r2SCAN gives monoclinic GaMg2Sr2 in C2/c a partial DOS of Sr 4d states at E_F per eV and Sr atom of 0.75, a partial DOS of Ga 4s states at E_F per eV and Ga atom of 0.023 and a partial DOS of Ga 4p states at E_F per eV and Ga atom of 0.57.